Crystal & Symmetry & Method & Result \\
\hline
MnNbTi2 & P4/mmm, no. 123 & r2SCAN & energy above the convex hull 32 meV/atom; cohesion energy 4.79 eV per atom; density of states at the Fermi level 0.75 per eV per atom; bare Sommerfeld coefficient 7.04 mJ/(mol K²); crystal density 6.58 g/cm^3 \\
InRhNb & Immm, no. 71 & r2SCAN & energy above the convex hull 58 meV/atom; cohesion energy 5.11 eV per atom; density of states at the Fermi level 0.39 per eV per atom; bare Sommerfeld coefficient 2.79 mJ/(mol K²); crystal density 10.03 g/cm^3 \\
Pr2Pd2In & P4/mbm & r2SCAN & energy above the convex hull 0.0 meV/atom; density of states at the Fermi level 0.58 per eV per atom; bare Sommerfeld coefficient 6.85 mJ/(mol K²); crystal density 8.36 g/cm^3 \\
Ta2Ti4Ge5 & Ibam, no. 72 & r2SCAN & energy above the convex hull 46 meV/atom; cohesion energy 5.49 eV per atom; density of states at the Fermi level 0.52 per eV per atom; bare Sommerfeld coefficient 13.5 mJ/(mol K²); crystal density 8.51 g/cm^3; formation enthalpy with spin-orbit coupling -0.582 eV per atom \\
Sn4CuRhCa2 & Amm2, no. 38 & r2SCAN & energy above the convex hull 27 meV/atom; cohesion energy 3.85 eV per atom; density of states at the Fermi level 0.34 per eV per atom; bare Sommerfeld coefficient 6.40 mJ/(mol K²); crystal density 6.63 g/cm^3; formation enthalpy with spin-orbit coupling -0.529 eV per atom \\
TaCr2Te6 & C2/m, no. 12 & r2SCAN+rVV10 & energy above the convex hull 21 meV/atom; cohesion energy 3.81 eV per atom; density of states at the Fermi level 0.30 per eV per atom; bare Sommerfeld coefficient 6.39 mJ/(mol K²); crystal density 7.03 g/cm^3; formation enthalpy with spin-orbit coupling -0.388 eV per atom \\
Cr3NaCs4Br12 & Im-3m, no. 229 & r2SCAN+U+rVV10 & energy above the convex hull 5 meV/atom; density of states at the Fermi level 0.08 per eV per atom; bare Sommerfeld coefficient 3.6 mJ/(mol K²); crystal density 4.54 g/cm^3 \\
PtCu2S4 & Imma, no. 74 & r2SCAN & energy above the convex hull 43 meV/atom; cohesion energy 3.93 eV per atom; density of states at the Fermi level 0.39 per eV per atom; bare Sommerfeld coefficient 6.51 mJ/(mol K²); crystal density 6.23 g/cm^3; formation enthalpy with spin-orbit coupling -0.319 eV per atom \\
PtTa & P4/mmm, no. 123 & r2SCAN & energy above the convex hull 0.0 meV/atom; cohesion energy 7.51 eV per atom; density of states at the Fermi level 0.50 per eV per atom; bare Sommerfeld coefficient 2.36 mJ/(mol K²); crystal density 19.36 g/cm^3; formation enthalpy with spin-orbit coupling -0.688 eV per atom \\
In3ZnCa2 & Cm, no. 8 & r2SCAN & energy above the convex hull 22 meV/atom; cohesion energy 2.65 eV per atom; density of states at the Fermi level 0.34 per eV per atom; bare Sommerfeld coefficient 4.80 mJ/(mol K²); crystal density 5.33 g/cm^3 \\
BiPbPdRb & R3m, no. 160 & r2SCAN+rVV10 & energy above the convex hull 43 meV/atom; cohesion energy 3.08 eV per atom; density of states at the Fermi level 0.26 per eV per atom; bare Sommerfeld coefficient 2.40 mJ/(mol K²); crystal density 7.72 g/cm^3; formation enthalpy with spin-orbit coupling -0.339 eV per atom \\
In2Pd2NiMg5 & P4/mbm, no. 127 & r2SCAN & energy above the convex hull 105 meV/atom; cohesion energy 2.92 eV per atom; density of states at the Fermi level 0.32 per eV per atom; bare Sommerfeld coefficient 7.5 mJ/(mol K²); crystal density 5.53 g/cm^3 \\
FeRhAs6 & C2/m & r2SCAN & energy above the convex hull 9 meV/atom; cohesion energy 3.70 eV per atom; density of states at the Fermi level 0.05 per eV per atom; bare Sommerfeld coefficient 0.96 mJ/(mol K²); crystal density 6.81 g/cm^3 \\
Al8Fe4Zr & I4/mmm, no. 139 & r2SCAN & energy above the convex hull 0.0 meV/atom; cohesion energy 4.46 eV per atom; density of states at the Fermi level 0.42 per eV per atom; bare Sommerfeld coefficient 12.7 mJ/(mol K²); crystal density 4.81 g/cm^3 \\
Zn4PtPd3Sr2 & P-4m2, no. 115 & r2SCAN & energy above the convex hull 34 meV/atom; cohesion energy 3.38 eV per atom; density of states at the Fermi level 0.25 per eV per atom; bare Sommerfeld coefficient 5.8 mJ/(mol K²); crystal density 8.06 g/cm^3; formation enthalpy with spin-orbit coupling -0.618 eV per atom \\
Rh12NiCr3 & P4/mmm, no. 123 & r2SCAN & energy above the convex hull 7 meV/atom; cohesion energy 5.13 eV per atom; density of states at the Fermi level 0.93 per eV per atom; bare Sommerfeld coefficient 35.2 mJ/(mol K²); crystal density 11.19 g/cm^3 \\